Simulation summary

- Bi1 Br1 Te1 [No. 186]: DFT-r2SCAN r²SCAN bandgap excluding SOC 1.45 eV [expt.: Bi1 Br1 Te1 (P3m1): optical gap 0.55 eV (E parallel to c)]
- C2 Ni1 Sc1 [No. 38]: DFT-r2SCAN ΔE_f -0.4 eV/atom
- YP5 [P21/m]: MACE-MPA-0+D3(BJ) (machine-learned potential) average volume per atom 20 Å^3/atom
- Au3 Pt2 [No. 166], -1% equibiaxial strain in (0001): optB86b-vdW density of states within about 0.2 eV of the Fermi energy 0.450 states/eV per atom
- Co2 F8 Na1 Y1 [No. 65]: r²SCAN+U m_h* along a 26 m_0
- Ca1 Ir2 O12 Sr7 [No. 155]: DFT-r2SCAN G 54.8 GPa, tensile modulus 141 GPa, ν 0.29, theoretical density 6.38 g/cm^3, incompressibility K 109 GPa, A_U 0.35
- CrN [P-6m2]: r²SCAN + SOC MAE per unit volume -2.10 MJ/m³, anisotropy energy E_ani -0.22 meV per magnetic atom
- Au2 Ba1 Ga1 Ge1 [No. 119], indium on the gallium site (InGa), x_In = 20%: PBEsol+D3 density of states within about 0.4 eV of the Fermi energy 0.484 states/eV per atom
- hemimorphite (Zn4Si2O7(OH)2·H2O): DFT-r2SCAN theoretical density 3.48 g/cm^3 [expt.: density 3.44 g/cm³ (hemimorphite, single crystal)]
- La3Ni4Al2 [C2/m], (010) surface, ending in La3Ni4Al2 over La3Ni4Al2: DFT-r2SCAN specific surface energy 1.3 J/m^2
- YSnTe [P4/nmm]: r²SCAN+rVV10 ε_2^inter(3 eV) 12, ε_2^inter(5 eV) 13
- orthorhombic perovskite LuCoO3: DFT-r2SCAN bulk modulus B 231 GPa
- Ge1 I6 Sc1 Tl1 [No. 149]: r²SCAN+rVV10 I quadrupolar coupling magnitude 417 MHz, highest I NQR frequency 123 MHz
- Ac2 Cu1 O8 Os1 [No. 2]: DFT-HSE06 computed band-gap energy 1.0 eV
- P1 Pt5 Sn1 [No. 123]: PET-OMat-S (machine-learned potential) lowest optical phonon frequency at Γ (imaginary shown as negative) 48.30 cm-1
- As1 O5 Pu1 Tl1 [No. 15]: DFT-r2SCAN average volume per atom 17 Å^3/atom